Computed values

compound, space group, method, remark, result
Ca₃Cu₅O₈, "P4/mmm, No. 123", r2SCAN+U, -, cell volume V (Z = 1) 188.6 Å³; volume per atom 11.79 Å³
InPS₄, "I4̄, No. 82", hybrid DFT (HSE06), -, cell volume V (Z = 2) 305.0 Å³
BiOAt, R-3m, r2SCAN+rVV10, -, "cell volume V (hexagonal axes, Z = 6) 475.0 Å³"
CrNbO4, Imm2, DFT (PBE), -, cell volume V 213.8 Å³; number of formula units Z 2
Pt₂CuZn, "Fm3̄m, No. 225", DFT (PBEsol), -, cell volume V (Z = 4) 216.3 Å³
Al2AsBi, I-42d, DFT-LDA, -, cell volume V (Z = 4) 419.0 Å³
Ga₄AlAs₅, "Imm2, No. 44", DFT (r2SCAN), -, cell volume V 455.6 Å³; number of formula units Z 2
Rb₂GeClBr₅, "I4mm, No. 107", hybrid DFT (HSE06), -, cell volume V 598.9 Å³; number of formula units Z 2
TiSSe, "P2₁/m, No. 11", PBE+D3(BJ), -, cell volume V 115.9 Å³; number of atoms in the cell 6
Sn₃Bi, "I4̄2d, No. 122", DFT (PBEsol), -, cell volume V 454.0 Å³; number of atoms in the cell 16
Li₄CuAlS₄, "P2₁, No. 4", DFT (PBE), -, cell volume V 330.6 Å³; number of atoms in the cell 20
Gd(NO₃)(OH)₂, "P2₁, No. 4", revPBE, it relaxed far from the starting structure, cell volume V 208.8 Å³; number of atoms in the cell 18; volume per atom 11.60 Å³
KHF2, R-3m, DFT (r2SCAN), -, "cell volume V (hexagonal axes, Z = 3) 204.2 Å³"
GaB2N3, P3m1, DFT-LDA, -, cell volume V 90.06 Å³; number of formula units Z 2
GaAlBN3, P3m1, AM05, -, cell volume V (6 atoms) 55.43 Å³
AlBP2, C2/m, DFT (PBEsol), -, cell volume V (16 atoms) 248.9 Å³; volume per atom 15.56 Å³